Calculated properties

Formula & Symmetry & System & Functional & Remark & Result \\
\hline
intermetallic HfCuGa$_2$ & No. 123 & - & DFT (r2SCAN) & - & DOS at E$_F$ with SOC 0.29 per eV per atom \\
Co$_2$PtPdCuSi & No. 115 & 2:2 superlattice & MACE-MPA-0 (machine-learned potential) & - & ΔE$_f$ 0.0 eV/atom \\
Mo4N3 & Imm2 & neutral N vacancy, N-rich & DFT (r2SCAN) & - & formation enthalpy 1.6 eV \\
cesium plutonium sulfide Cs$_2$PuS$_3$ & No. 11 & - & r2SCAN+rVV10 & - & electron DOS effective mass 14 m_0; conduction band effective density of states N$_c$ at 300 K 1.4e+21 per cm³; splitting between the lowest CB and the next like-spin CB 0.00 eV; absolute energy difference between the majority- and minority-spin conduction band edges 1.28 eV; m$_h$* 1.6 m_0; hole density-of-states effective mass 1.7 m_0 \\
MnRh$_6$SiAs$_3$ & No. 187 & - & DFT (r2SCAN) & - & Mn 3d projected DOS at the Fermi level (states/eV per Mn atom) 0.18; Rh 4d projected DOS at the Fermi level (states/eV per Rh atom) 0.52; Si 3p projected DOS at the Fermi level (states/eV per Si atom) 0.12; As 4s projected DOS at the Fermi level (states/eV per As atom) 0.041; As 4p projected DOS at the Fermi level (states/eV per As atom) 0.23 \\
rubidium potassium manganese hydride Rb$_2$KMnH$_6$ & No. 225 & - & hybrid DFT (HSE06) & - & calculated energy band gap 2.3 eV \\
strontium antimonide Sr$_2$Sb & No. 139 & - & r2SCAN+rVV10 & - & ΔE$_f$ -1.1 eV/atom \\
AsPO2F6 & P-1 & at 2 GPa & rVV10 & - & min. optical phonon freq. at Γ (imag. as negative) 50.68 cm^-1 \\
gallium mononitride & - & As-Ca pair (As$_{\mathrm{N}}$–Ca$_{\mathrm{Ga}}$) & DFT (r2SCAN) & As_N–Ca_Ga can rearrange into a lower defect & charge-state transition level (3+/2+) referenced to the VBM -0.25 eV; charge-state transition level (2+/1+) referenced to the VBM 0.04 eV; charge-state transition level (1+/0) referenced to the VBM 0.09 eV; charge-state transition level (0/1−) referenced to the VBM 0.82 eV \\
Y3GaS6 & Cmc21 & Ga on Y's site, site 8b at 0.18 0.4 0.09, in the growth that favours it most & r2SCAN with HSE06 band edges & - & defect formation energy ΔH$_D$,q (q = +2, E$_F$ = E$_V$) -1.08 eV; defect formation energy ΔH$_D$,q (q = 0, E$_F$ = E$_V$) 1.16 eV; defect formation energy ΔH$_D$,q (q = -1, E$_F$ = E$_V$) 3.43 eV; defect formation energy ΔH$_D$,q (q = -2, E$_F$ = E$_V$) 5.77 eV \\
CaAg4Al & Cmmm & - & DFT (r2SCAN) & - & bulk elastic modulus 78 GPa \\
indium antimony telluride & No. 164 & - & r2SCAN+rVV10 & - & 5s orbital population per In atom (occupied states) 1.4; centroid of the occupied In 5s PDOS (E$_F$ = 0) -5.03 eV; 5p orbital population per In atom (occupied states) 1.6; 5s orbital population per Sb atom (occupied states) 1.5; centroid of the occupied Sb 5s PDOS (E$_F$ = 0) -9.17 eV; 5p orbital population per Sb atom (occupied states) 3.5 \\
Si–Sr–O glass (28.1 at.% Si, 7.9 at.% Sr and 64 at.% O) & - & - & DFT (r2SCAN) & a learned potential made the glass & formation energy per atom (ΔE$_f$) -3.003 eV/atom \\
orthorhombic Sr$_3$Sn$_2$O$_7$(100) on tetragonal ZrO$_2$(001) & - & - & r2SCAN+rVV10 & - & work of separation 1.01 J m⁻²; closest atomic contact across the interface 2.05 Å; interface dipole Δ -2.88 eV \\
SrFe12O19 & P63/mmc & - & hybrid DFT (HSE06) & - & maximum absolute local magnetic moment on Fe (atomic-sphere integration) 4.01 μB; maximum absolute local magnetic moment on O (atomic-sphere integration) 0.39 μB \\
intermetallic ZrNb$_4$Ir$_5$ & No. 123 & - & DFT (r2SCAN) & - & ε′(633 nm) 15; dielectric loss factor ε″ at 633 nm wavelength 24 \\